r2SCAN+D3(BJ) run on SnPtS2TeSe (C2/m) finished: mean nearest-neighbour (NN) distance of tellurium for a coordination number of 3 = 2.719 Å, mean nearest-neighbour (NN) distance of selenium for a coordination number of 3 = 2.586 Å